compound; symmetry; system; method; remark; result
LaAl(BO3)2; No. 148; free holes; r²SCAN with spin–orbit coupling; -; "Seebeck coefficient S at T = 900 K and doping concentration 1e+18 cm⁻³ 881 uV/K; Seebeck coefficient S at T = 900 K and doping concentration 1e+19 cm⁻³ 682 uV/K; Seebeck coefficient S at T = 900 K and doping concentration 1e+20 cm⁻³ 484 uV/K; Seebeck coefficient S at T = 900 K and doping concentration 1e+21 cm⁻³ 285 uV/K"
Zn2Te3O8; No. 15; free holes; r²SCAN with spin–orbit coupling; The holes are so heavy that they may hop rather than move in bands, which the calculation assumes; "Seebeck coefficient S at T = 900 K and doping concentration 1e+18 cm⁻³ 835 uV/K; Seebeck coefficient S at T = 900 K and doping concentration 1e+19 cm⁻³ 637 uV/K; Seebeck coefficient S at T = 900 K and doping concentration 1e+20 cm⁻³ 438 uV/K; Seebeck coefficient S at T = 900 K and doping concentration 1e+21 cm⁻³ 238 uV/K"
Ba3Y2O6; No. 139; free holes; HSE06 with spin–orbit coupling; -; "Seebeck coefficient S at T = 900 K and doping concentration 1e+18 cm⁻³ 768 uV/K; Seebeck coefficient S at T = 900 K and doping concentration 1e+19 cm⁻³ 570 uV/K; Seebeck coefficient S at T = 900 K and doping concentration 1e+20 cm⁻³ 375 uV/K; Seebeck coefficient S at T = 900 K and doping concentration 1e+21 cm⁻³ 200 uV/K"
Ca2AlF7; No. 62; free holes; HSE06 with spin–orbit coupling; The holes are so heavy that they may hop rather than move in bands, which the calculation assumes; "Seebeck coefficient S at T = 900 K and doping concentration 1e+18 cm⁻³ 877 uV/K; Seebeck coefficient S at T = 900 K and doping concentration 1e+19 cm⁻³ 678 uV/K; Seebeck coefficient S at T = 900 K and doping concentration 1e+20 cm⁻³ 480 uV/K; Seebeck coefficient S at T = 900 K and doping concentration 1e+21 cm⁻³ 282 uV/K"
GeAs4Se7; No. 164; free holes; HSE06 with spin–orbit coupling; -; "Seebeck coefficient S at T = 900 K and doping concentration 1e+18 cm⁻³ -30 uV/K; Seebeck coefficient S at T = 900 K and doping concentration 1e+19 cm⁻³ 420 uV/K; Seebeck coefficient S at T = 900 K and doping concentration 1e+20 cm⁻³ 308 uV/K; Seebeck coefficient S at T = 900 K and doping concentration 1e+21 cm⁻³ 126 uV/K"
brookite TiO2; -; mobile electrons; r²SCAN with spin–orbit coupling; -; "Seebeck coefficient S at T = 900 K and doping concentration 1e+18 cm⁻³ -722 uV/K; Seebeck coefficient S at T = 900 K and doping concentration 1e+19 cm⁻³ -523 uV/K; Seebeck coefficient S at T = 900 K and doping concentration 1e+20 cm⁻³ -326 uV/K; Seebeck coefficient S at T = 900 K and doping concentration 1e+21 cm⁻³ -141 uV/K"
ZnBe3Se4; No. 215; free holes; r²SCAN with spin–orbit coupling; -; "Seebeck coefficient S at T = 900 K and doping concentration 1e+18 cm⁻³ 680 uV/K; Seebeck coefficient S at T = 900 K and doping concentration 1e+19 cm⁻³ 482 uV/K; Seebeck coefficient S at T = 900 K and doping concentration 1e+20 cm⁻³ 290 uV/K; Seebeck coefficient S at T = 900 K and doping concentration 1e+21 cm⁻³ 133 uV/K"
TlCuPS3; No. 14; free holes; r²SCAN with spin–orbit coupling; The holes are so heavy that they may hop rather than move in bands, which the calculation assumes; "Seebeck coefficient S at T = 900 K and doping concentration 1e+18 cm⁻³ 815 uV/K; Seebeck coefficient S at T = 900 K and doping concentration 1e+19 cm⁻³ 617 uV/K; Seebeck coefficient S at T = 900 K and doping concentration 1e+20 cm⁻³ 418 uV/K; Seebeck coefficient S at T = 900 K and doping concentration 1e+21 cm⁻³ 222 uV/K"
Cs2RbYF6; No. 225; mobile electrons; r²SCAN with spin–orbit coupling; -; "Seebeck coefficient S at T = 900 K and doping concentration 1e+18 cm⁻³ -543 uV/K; Seebeck coefficient S at T = 900 K and doping concentration 1e+19 cm⁻³ -346 uV/K; Seebeck coefficient S at T = 900 K and doping concentration 1e+20 cm⁻³ -163 uV/K"
LaSnSbO6; No. 149; free holes; r²SCAN with spin–orbit coupling; -; "Seebeck coefficient S at T = 900 K and doping concentration 1e+18 cm⁻³ 867 uV/K; Seebeck coefficient S at T = 900 K and doping concentration 1e+19 cm⁻³ 669 uV/K; Seebeck coefficient S at T = 900 K and doping concentration 1e+20 cm⁻³ 471 uV/K; Seebeck coefficient S at T = 900 K and doping concentration 1e+21 cm⁻³ 272 uV/K"
ordered In0.875Al0.125As; No. 216; free holes; HSE06 with spin–orbit coupling; -; "Seebeck coefficient S at T = 900 K and doping concentration 1e+18 cm⁻³ 312 uV/K; Seebeck coefficient S at T = 900 K and doping concentration 1e+19 cm⁻³ 429 uV/K; Seebeck coefficient S at T = 900 K and doping concentration 1e+20 cm⁻³ 246 uV/K; Seebeck coefficient S at T = 900 K and doping concentration 1e+21 cm⁻³ 100 uV/K"
LuN; No. 225; mobile electrons; r²SCAN with spin–orbit coupling; The undoped crystal's own electrons and holes change the coefficient by 10 μV/K or more up to 10¹⁸ per cm³ at 300 K, up to 10¹⁹ at 600 K and up to 10²⁰ at 900 K, and the second set's often at heavier doping and lower temperature too. Those values hang on the gap, and on giving electrons and holes the same relaxation time. r2SCAN usually makes a gap too narrow; "Seebeck coefficient S at T = 900 K and doping concentration 1e+18 cm⁻³ -91 uV/K; Seebeck coefficient S at T = 900 K and doping concentration 1e+19 cm⁻³ -116 uV/K; Seebeck coefficient S at T = 900 K and doping concentration 1e+20 cm⁻³ -156 uV/K"
half-Heusler ZrCoBi; -; free holes; r²SCAN with spin–orbit coupling; The undoped crystal's own electrons and holes change the coefficient by 10 μV/K or more up to 10¹⁹ per cm³ at 900 K, and the second set's often at heavier doping and lower temperature too. Those values hang on the gap, and on giving electrons and holes the same relaxation time. HSE06 gives these bands a gap of 1.24 eV; "Seebeck coefficient S at T = 900 K and doping concentration 1e+18 cm⁻³ 317 uV/K; Seebeck coefficient S at T = 900 K and doping concentration 1e+19 cm⁻³ 643 uV/K; Seebeck coefficient S at T = 900 K and doping concentration 1e+20 cm⁻³ 464 uV/K; Seebeck coefficient S at T = 900 K and doping concentration 1e+21 cm⁻³ 271 uV/K"
ordered Zr0.5Ti0.5O2; No. 88; mobile electrons; HSE06 with spin–orbit coupling; -; "Seebeck coefficient S at T = 900 K and doping concentration 1e+18 cm⁻³ -836 uV/K; Seebeck coefficient S at T = 900 K and doping concentration 1e+19 cm⁻³ -637 uV/K; Seebeck coefficient S at T = 900 K and doping concentration 1e+20 cm⁻³ -439 uV/K; Seebeck coefficient S at T = 900 K and doping concentration 1e+21 cm⁻³ -242 uV/K"
Ba5Ta2O9(O2); No. 15; free holes; r²SCAN with spin–orbit coupling; -; "Seebeck coefficient S at T = 900 K and doping concentration 1e+18 cm⁻³ 727 uV/K; Seebeck coefficient S at T = 900 K and doping concentration 1e+19 cm⁻³ 529 uV/K; Seebeck coefficient S at T = 900 K and doping concentration 1e+20 cm⁻³ 330 uV/K; Seebeck coefficient S at T = 900 K and doping concentration 1e+21 cm⁻³ 123 uV/K"
K2B6H6; No. 225; mobile electrons; r²SCAN with spin–orbit coupling; -; "Seebeck coefficient S at T = 900 K and doping concentration 1e+18 cm⁻³ -797 uV/K; Seebeck coefficient S at T = 900 K and doping concentration 1e+19 cm⁻³ -598 uV/K; Seebeck coefficient S at T = 900 K and doping concentration 1e+20 cm⁻³ -402 uV/K; Seebeck coefficient S at T = 900 K and doping concentration 1e+21 cm⁻³ -221 uV/K"
ordered Mg0.75Hg0.25Se; No. 215; free holes; r²SCAN with spin–orbit coupling; -; "Seebeck coefficient S at T = 900 K and doping concentration 1e+18 cm⁻³ 757 uV/K; Seebeck coefficient S at T = 900 K and doping concentration 1e+19 cm⁻³ 559 uV/K; Seebeck coefficient S at T = 900 K and doping concentration 1e+20 cm⁻³ 363 uV/K; Seebeck coefficient S at T = 900 K and doping concentration 1e+21 cm⁻³ 182 uV/K"
orthorhombic BaH2; -; mobile electrons; HSE06 with spin–orbit coupling; -; "Seebeck coefficient S at T = 900 K and doping concentration 1e+18 cm⁻³ -701 uV/K; Seebeck coefficient S at T = 900 K and doping concentration 1e+19 cm⁻³ -502 uV/K; Seebeck coefficient S at T = 900 K and doping concentration 1e+20 cm⁻³ -307 uV/K; Seebeck coefficient S at T = 900 K and doping concentration 1e+21 cm⁻³ -133 uV/K"
palmierite (K2Pb(SO4)2); -; free holes; HSE06 with spin–orbit coupling; -; "Seebeck coefficient S at T = 900 K and doping concentration 1e+18 cm⁻³ 790 uV/K; Seebeck coefficient S at T = 900 K and doping concentration 1e+19 cm⁻³ 592 uV/K; Seebeck coefficient S at T = 900 K and doping concentration 1e+20 cm⁻³ 393 uV/K; Seebeck coefficient S at T = 900 K and doping concentration 1e+21 cm⁻³ 191 uV/K"
Cu2Al2TeS3; No. 5; mobile electrons; HSE06 with spin–orbit coupling; -; "Seebeck coefficient S at T = 900 K and doping concentration 1e+18 cm⁻³ -491 uV/K; Seebeck coefficient S at T = 900 K and doping concentration 1e+19 cm⁻³ -298 uV/K; Seebeck coefficient S at T = 900 K and doping concentration 1e+20 cm⁻³ -143 uV/K"
Mg2SiO4; No. 164; free holes; r²SCAN with spin–orbit coupling; -; "Seebeck coefficient S at T = 900 K and doping concentration 1e+18 cm⁻³ 811 uV/K; Seebeck coefficient S at T = 900 K and doping concentration 1e+19 cm⁻³ 613 uV/K; Seebeck coefficient S at T = 900 K and doping concentration 1e+20 cm⁻³ 415 uV/K; Seebeck coefficient S at T = 900 K and doping concentration 1e+21 cm⁻³ 221 uV/K"
LiPF6; No. 148; mobile electrons; HSE06 with spin–orbit coupling; -; "Seebeck coefficient S at T = 900 K and doping concentration 1e+18 cm⁻³ -599 uV/K; Seebeck coefficient S at T = 900 K and doping concentration 1e+19 cm⁻³ -402 uV/K; Seebeck coefficient S at T = 900 K and doping concentration 1e+20 cm⁻³ -211 uV/K; Seebeck coefficient S at T = 900 K and doping concentration 1e+21 cm⁻³ -68 uV/K"
LiYCu2P2; No. 164; free holes; HSE06 with spin–orbit coupling; -; "Seebeck coefficient S at T = 900 K and doping concentration 1e+18 cm⁻³ -22 uV/K; Seebeck coefficient S at T = 900 K and doping concentration 1e+19 cm⁻³ -20 uV/K; Seebeck coefficient S at T = 900 K and doping concentration 1e+20 cm⁻³ -7 uV/K; Seebeck coefficient S at T = 900 K and doping concentration 1e+21 cm⁻³ 67 uV/K"
ZrSe2; P63mc; electrons; HSE06 with spin–orbit coupling; -; "Seebeck coefficient S at T = 900 K and doping concentration 1e+18 cm⁻³ -377 uV/K; Seebeck coefficient S at T = 900 K and doping concentration 1e+19 cm⁻³ -551 uV/K; Seebeck coefficient S at T = 900 K and doping concentration 1e+20 cm⁻³ -362 uV/K; Seebeck coefficient S at T = 900 K and doping concentration 1e+21 cm⁻³ -166 uV/K"